Simulation summary

At the r2SCAN with spin–orbit coupling level, free carriers (electrons) in Cu2CdGeTe3Se (Cm) (remark: The undoped crystal's own electrons and holes change the coefficient by 10 μV/K or more up to 10¹⁹ per cm³ at 300 K, up to 10¹⁹ at 600 K and up to 10²⁰ at 900 K, and the second set's often at heavier doping and lower temperature too. Those values hang on the gap, and on giving electrons and holes the same relaxation time. r2SCAN usually makes a gap too narrow. HSE06 gives these bands a gap of 0.52 eV) shows a thermopower at 300 K for a doping level of 1e+18 cm⁻³ of -72 μV K⁻¹, a thermopower at 300 K for a doping level of 1e+19 cm⁻³ of -125 μV K⁻¹ and a thermopower at 300 K for a doping level of 1e+20 cm⁻³ of -54 μV K⁻¹.
According to r2SCAN with spin–orbit coupling, electrons in AgAlO2 (P63/mmc) has a thermopower at 300 K for a doping level of 1e+18 cm⁻³ of -439 μV K⁻¹, a thermopower at 300 K for a doping level of 1e+19 cm⁻³ of -246 μV K⁻¹ and a thermopower at 300 K for a doping level of 1e+20 cm⁻³ of -90 μV K⁻¹.
At the r2SCAN with spin–orbit coupling level, holes in ZnIn2SnAs4 (I-42m) (remark: The undoped crystal's own electrons and holes change the coefficient by 10 μV/K or more up to 10¹⁸ per cm³ at 300 K, up to 10¹⁹ at 600 K and up to 10¹⁹ at 900 K, and the second set's often at heavier doping and lower temperature too. Those values, of which some even have their sign reversed, hang on the gap, and on giving electrons and holes the same relaxation time. r2SCAN usually makes a gap too narrow. HSE06 gives these bands a gap of 0.49 eV) shows a thermopower at 300 K for a doping level of 1e+18 cm⁻³ of 379 μV K⁻¹, a thermopower at 300 K for a doping level of 1e+19 cm⁻³ of 248 μV K⁻¹, a thermopower at 300 K for a doping level of 1e+20 cm⁻³ of 103 μV K⁻¹ and a thermopower at 300 K for a doping level of 1e+21 cm⁻³ of 40 μV K⁻¹.
According to HSE06 with spin–orbit coupling, free holes in AgAsO3 (R-3) has a thermopower at 300 K for a doping level of 1e+18 cm⁻³ of 732 μV K⁻¹, a thermopower at 300 K for a doping level of 1e+19 cm⁻³ of 533 μV K⁻¹, a thermopower at 300 K for a doping level of 1e+20 cm⁻³ of 336 μV K⁻¹ and a thermopower at 300 K for a doping level of 1e+21 cm⁻³ of 145 μV K⁻¹.
According to r2SCAN with spin–orbit coupling, free carriers (electrons) in hexagonal Na3Bi (P63/mmc) (remark: The undoped crystal's own electrons and holes change the coefficient by 10 μV/K or more up to 10¹⁸ per cm³ at 300 K, up to 10¹⁹ at 600 K and up to 10¹⁹ at 900 K, and the second set's often at heavier doping and lower temperature too. Those values hang on the gap, and on giving electrons and holes the same relaxation time. r2SCAN can close a real gap) has a thermopower at 300 K for a doping level of 1e+18 cm⁻³ of -66 μV K⁻¹ and a thermopower at 300 K for a doping level of 1e+19 cm⁻³ of -51 μV K⁻¹.
According to r2SCAN with spin–orbit coupling, free carriers (electrons) in Cd2Si2AsP3 (C2) has a thermopower at 300 K for a doping level of 1e+18 cm⁻³ of -369 μV K⁻¹, a thermopower at 300 K for a doping level of 1e+19 cm⁻³ of -184 μV K⁻¹, a thermopower at 300 K for a doping level of 1e+20 cm⁻³ of -80 μV K⁻¹ and a thermopower at 300 K for a doping level of 1e+21 cm⁻³ of -33 μV K⁻¹.
According to HSE06 with spin–orbit coupling, electrons in Sb4Se3 (R-3m) has a thermopower at 300 K for a doping level of 1e+18 cm⁻³ of 30 μV K⁻¹, a thermopower at 300 K for a doping level of 1e+19 cm⁻³ of -130 μV K⁻¹, a thermopower at 300 K for a doping level of 1e+20 cm⁻³ of -103 μV K⁻¹ and a thermopower at 300 K for a doping level of 1e+21 cm⁻³ of -24 μV K⁻¹.
According to r2SCAN with spin–orbit coupling, holes in AgSeF5 (Cc) (remark: The holes are so heavy that they may hop rather than move in bands, which the calculation assumes) has a thermopower at 300 K for a doping level of 1e+18 cm⁻³ of 799 μV K⁻¹, a thermopower at 300 K for a doping level of 1e+19 cm⁻³ of 601 μV K⁻¹, a thermopower at 300 K for a doping level of 1e+20 cm⁻³ of 402 μV K⁻¹ and a thermopower at 300 K for a doping level of 1e+21 cm⁻³ of 199 μV K⁻¹.
According to HSE06 with spin–orbit coupling, electrons in CaZr4(PO4)6 (R-3) (remark: The electrons are so heavy that they may hop rather than move in bands, which the calculation assumes) has a thermopower at 300 K for a doping level of 1e+18 cm⁻³ of -743 μV K⁻¹, a thermopower at 300 K for a doping level of 1e+19 cm⁻³ of -544 μV K⁻¹, a thermopower at 300 K for a doping level of 1e+20 cm⁻³ of -345 μV K⁻¹ and a thermopower at 300 K for a doping level of 1e+21 cm⁻³ of -133 μV K⁻¹.
At the HSE06 with spin–orbit coupling level, free carriers (electrons) in Ru4Al3B2 (P4/mmm) shows a thermopower at 300 K for a doping level of 1e+18 cm⁻³ of -1 μV K⁻¹, a thermopower at 300 K for a doping level of 1e+19 cm⁻³ of -1 μV K⁻¹, a thermopower at 300 K for a doping level of 1e+20 cm⁻³ of -1 μV K⁻¹ and a thermopower at 300 K for a doping level of 1e+21 cm⁻³ of -2 μV K⁻¹.
At the HSE06 with spin–orbit coupling level, free carriers (electrons) in CuIn3P2S2 (P-4m2) shows a thermopower at 300 K for a doping level of 1e+18 cm⁻³ of -218 μV K⁻¹, a thermopower at 300 K for a doping level of 1e+19 cm⁻³ of -76 μV K⁻¹ and a thermopower at 300 K for a doping level of 1e+20 cm⁻³ of -22 μV K⁻¹.
At the r2SCAN with spin–orbit coupling level, free carriers (electrons) in CaSnS2F (P4/nmm) (remark: The undoped crystal's own electrons and holes change the coefficient by 10 μV/K or more up to 10²¹ per cm³ at 300 K, up to 10²¹ at 600 K and up to 10²¹ at 900 K, and the second set's often at heavier doping and lower temperature too. Those values hang on the overlap, and on giving electrons and holes the same relaxation time. r2SCAN can close a real gap) shows a thermopower at 300 K for a doping level of 1e+18 cm⁻³ of -3 μV K⁻¹, a thermopower at 300 K for a doping level of 1e+19 cm⁻³ of -3 μV K⁻¹, a thermopower at 300 K for a doping level of 1e+20 cm⁻³ of -3 μV K⁻¹ and a thermopower at 300 K for a doping level of 1e+21 cm⁻³ of -2 μV K⁻¹.
According to r2SCAN with spin–orbit coupling, free holes in AlPS4 (I222) has a thermopower at 300 K for a doping level of 1e+18 cm⁻³ of 641 μV K⁻¹, a thermopower at 300 K for a doping level of 1e+19 cm⁻³ of 444 μV K⁻¹, a thermopower at 300 K for a doping level of 1e+20 cm⁻³ of 251 μV K⁻¹ and a thermopower at 300 K for a doping level of 1e+21 cm⁻³ of 91 μV K⁻¹.
At the r2SCAN with spin–orbit coupling level, electrons in Ga4BiAs3 (Amm2) (remark: The undoped crystal's own electrons and holes change the coefficient by 10 μV/K or more up to 10¹⁹ per cm³ at 300 K, up to 10¹⁹ at 600 K and up to 10²⁰ at 900 K, and the second set's often at heavier doping and lower temperature too. Those values hang on the overlap, and on giving electrons and holes the same relaxation time. r2SCAN can close a real gap. HSE06 gives these bands a gap of 0.04 eV) shows a thermopower at 300 K for a doping level of 1e+18 cm⁻³ of -3 μV K⁻¹, a thermopower at 300 K for a doping level of 1e+19 cm⁻³ of -63 μV K⁻¹ and a thermopower at 300 K for a doping level of 1e+20 cm⁻³ of -66 μV K⁻¹.
According to HSE06 with spin–orbit coupling, free holes in KNaSO4 (P-3m1) (remark: The holes are so heavy that they may hop rather than move in bands, which the calculation assumes) has a thermopower at 300 K for a doping level of 1e+18 cm⁻³ of 810 μV K⁻¹, a thermopower at 300 K for a doping level of 1e+19 cm⁻³ of 612 μV K⁻¹, a thermopower at 300 K for a doping level of 1e+20 cm⁻³ of 414 μV K⁻¹ and a thermopower at 300 K for a doping level of 1e+21 cm⁻³ of 215 μV K⁻¹.
According to r2SCAN with spin–orbit coupling, electrons in Sr4PtO6 (R-3c) has a thermopower at 300 K for a doping level of 1e+18 cm⁻³ of -759 μV K⁻¹, a thermopower at 300 K for a doping level of 1e+19 cm⁻³ of -561 μV K⁻¹, a thermopower at 300 K for a doping level of 1e+20 cm⁻³ of -363 μV K⁻¹ and a thermopower at 300 K for a doping level of 1e+21 cm⁻³ of -169 μV K⁻¹.
At the r2SCAN with spin–orbit coupling level, free holes in Nb2FePtSn2 (I-42d) (remark: The undoped crystal's own electrons and holes change the coefficient by 10 μV/K or more up to 10¹⁸ per cm³ at 600 K and up to 10¹⁹ at 900 K, and the second set's often at heavier doping and lower temperature too. Those values, of which some even have their sign reversed, hang on the gap, and on giving electrons and holes the same relaxation time. HSE06 gives these bands a gap of 1.08 eV) shows a thermopower at 300 K for a doping level of 1e+18 cm⁻³ of 662 μV K⁻¹, a thermopower at 300 K for a doping level of 1e+19 cm⁻³ of 464 μV K⁻¹, a thermopower at 300 K for a doping level of 1e+20 cm⁻³ of 269 μV K⁻¹ and a thermopower at 300 K for a doping level of 1e+21 cm⁻³ of 97 μV K⁻¹.
According to HSE06 with spin–orbit coupling, electrons in TlCu3Se2 (C2/m) has a thermopower at 300 K for a doping level of 1e+18 cm⁻³ of -435 μV K⁻¹, a thermopower at 300 K for a doping level of 1e+19 cm⁻³ of -246 μV K⁻¹, a thermopower at 300 K for a doping level of 1e+20 cm⁻³ of -110 μV K⁻¹ and a thermopower at 300 K for a doping level of 1e+21 cm⁻³ of -35 μV K⁻¹.
According to r2SCAN with spin–orbit coupling, free carriers (electrons) in Ba3CaGe2O6 (P-3m1) has a thermopower at 300 K for a doping level of 1e+18 cm⁻³ of -600 μV K⁻¹, a thermopower at 300 K for a doping level of 1e+19 cm⁻³ of -403 μV K⁻¹, a thermopower at 300 K for a doping level of 1e+20 cm⁻³ of -220 μV K⁻¹ and a thermopower at 300 K for a doping level of 1e+21 cm⁻³ of -84 μV K⁻¹.
According to HSE06 with spin–orbit coupling, free holes in Ag2MgGeS4 (I-4) has a thermopower at 300 K for a doping level of 1e+18 cm⁻³ of 701 μV K⁻¹, a thermopower at 300 K for a doping level of 1e+19 cm⁻³ of 503 μV K⁻¹, a thermopower at 300 K for a doping level of 1e+20 cm⁻³ of 313 μV K⁻¹ and a thermopower at 300 K for a doping level of 1e+21 cm⁻³ of 143 μV K⁻¹.
According to HSE06 with spin–orbit coupling, free carriers (electrons) in Ba3SrMg2Si4O14 (Cm) has a thermopower at 300 K for a doping level of 1e+18 cm⁻³ of -394 μV K⁻¹, a thermopower at 300 K for a doping level of 1e+19 cm⁻³ of -204 μV K⁻¹ and a thermopower at 300 K for a doping level of 1e+20 cm⁻³ of -63 μV K⁻¹.
At the r2SCAN with spin–orbit coupling level, free carriers (electrons) in PdSeO3 (C2/m) (remark: The undoped crystal's own electrons and holes change the coefficient by 10 μV/K or more up to 10¹⁸ per cm³ at 600 K and up to 10¹⁹ at 900 K, and the second set's often at heavier doping and lower temperature too. Those values hang on the gap, and on giving electrons and holes the same relaxation time. r2SCAN usually makes a gap too narrow. HSE06 gives these bands a gap of 2.18 eV) shows a thermopower at 300 K for a doping level of 1e+18 cm⁻³ of -566 μV K⁻¹, a thermopower at 300 K for a doping level of 1e+19 cm⁻³ of -369 μV K⁻¹, a thermopower at 300 K for a doping level of 1e+20 cm⁻³ of -180 μV K⁻¹ and a thermopower at 300 K for a doping level of 1e+21 cm⁻³ of -41 μV K⁻¹.
According to r2SCAN with spin–orbit coupling, electrons in In2SeS (R3m) (remark: The undoped crystal's own electrons and holes change the coefficient by 10 μV/K or more up to 10¹⁸ per cm³ at 300 K, up to 10¹⁹ at 600 K and up to 10²⁰ at 900 K, and the second set's often at heavier doping and lower temperature too. Those values hang on the gap, and on giving electrons and holes the same relaxation time. r2SCAN usually makes a gap too narrow. HSE06 gives these bands a gap of 0.49 eV) has a thermopower at 300 K for a doping level of 1e+18 cm⁻³ of -430 μV K⁻¹, a thermopower at 300 K for a doping level of 1e+19 cm⁻³ of -254 μV K⁻¹, a thermopower at 300 K for a doping level of 1e+20 cm⁻³ of -114 μV K⁻¹ and a thermopower at 300 K for a doping level of 1e+21 cm⁻³ of -51 μV K⁻¹.
At the HSE06 with spin–orbit coupling level, free holes in Sn2GeF6 (P-1) shows a thermopower at 300 K for a doping level of 1e+18 cm⁻³ of 632 μV K⁻¹, a thermopower at 300 K for a doping level of 1e+19 cm⁻³ of 434 μV K⁻¹, a thermopower at 300 K for a doping level of 1e+20 cm⁻³ of 240 μV K⁻¹ and a thermopower at 300 K for a doping level of 1e+21 cm⁻³ of 70 μV K⁻¹.
According to HSE06 with spin–orbit coupling, electrons in glaserite-type K3Na(SeO4)2 (P-3m1) has a thermopower at 300 K for a doping level of 1e+18 cm⁻³ of -413 μV K⁻¹, a thermopower at 300 K for a doping level of 1e+19 cm⁻³ of -221 μV K⁻¹ and a thermopower at 300 K for a doping level of 1e+20 cm⁻³ of -72 μV K⁻¹.
According to HSE06 with spin–orbit coupling, free holes in ZrSnF6 (Fm-3m) has a thermopower at 300 K for a doping level of 1e+18 cm⁻³ of 580 μV K⁻¹, a thermopower at 300 K for a doping level of 1e+19 cm⁻³ of 382 μV K⁻¹, a thermopower at 300 K for a doping level of 1e+20 cm⁻³ of 195 μV K⁻¹ and a thermopower at 300 K for a doping level of 1e+21 cm⁻³ of 64 μV K⁻¹.
At the r2SCAN with spin–orbit coupling level, holes in TeS (P1) (remark: The undoped crystal's own electrons and holes change the coefficient by 10 μV/K or more up to 10¹⁸ per cm³ at 900 K, and the second set's often at heavier doping and lower temperature too. Those values hang on the gap, and on giving electrons and holes the same relaxation time. r2SCAN usually makes a gap too narrow. HSE06 gives these bands a gap of 1.33 eV) shows a thermopower at 300 K for a doping level of 1e+18 cm⁻³ of 498 μV K⁻¹, a thermopower at 300 K for a doping level of 1e+19 cm⁻³ of 309 μV K⁻¹, a thermopower at 300 K for a doping level of 1e+20 cm⁻³ of 164 μV K⁻¹ and a thermopower at 300 K for a doping level of 1e+21 cm⁻³ of 53 μV K⁻¹.
According to r2SCAN with spin–orbit coupling, free holes in Hf3ZrO8 (I-42m) has a thermopower at 300 K for a doping level of 1e+18 cm⁻³ of 785 μV K⁻¹, a thermopower at 300 K for a doping level of 1e+19 cm⁻³ of 587 μV K⁻¹, a thermopower at 300 K for a doping level of 1e+20 cm⁻³ of 390 μV K⁻¹ and a thermopower at 300 K for a doping level of 1e+21 cm⁻³ of 202 μV K⁻¹.
According to r2SCAN with spin–orbit coupling, free holes in Sr2TeS (R-3m) has a thermopower at 300 K for a doping level of 1e+18 cm⁻³ of 413 μV K⁻¹, a thermopower at 300 K for a doping level of 1e+19 cm⁻³ of 224 μV K⁻¹, a thermopower at 300 K for a doping level of 1e+20 cm⁻³ of 82 μV K⁻¹ and a thermopower at 300 K for a doping level of 1e+21 cm⁻³ of 33 μV K⁻¹.
At the r2SCAN with spin–orbit coupling level, free holes in BaGa2Sb2O7 (R32) shows a thermopower at 300 K for a doping level of 1e+18 cm⁻³ of 598 μV K⁻¹, a thermopower at 300 K for a doping level of 1e+19 cm⁻³ of 402 μV K⁻¹, a thermopower at 300 K for a doping level of 1e+20 cm⁻³ of 226 μV K⁻¹ and a thermopower at 300 K for a doping level of 1e+21 cm⁻³ of 127 μV K⁻¹.
At the HSE06 with spin–orbit coupling level, free holes in MgPSeS2 (C2/m) shows a thermopower at 300 K for a doping level of 1e+18 cm⁻³ of 598 μV K⁻¹, a thermopower at 300 K for a doping level of 1e+19 cm⁻³ of 401 μV K⁻¹, a thermopower at 300 K for a doping level of 1e+20 cm⁻³ of 216 μV K⁻¹ and a thermopower at 300 K for a doping level of 1e+21 cm⁻³ of 73 μV K⁻¹.
According to HSE06 with spin–orbit coupling, electrons in NaAlSe2 (I4/mcm) has a thermopower at 300 K for a doping level of 1e+18 cm⁻³ of -292 μV K⁻¹, a thermopower at 300 K for a doping level of 1e+19 cm⁻³ of -119 μV K⁻¹ and a thermopower at 300 K for a doping level of 1e+20 cm⁻³ of -31 μV K⁻¹.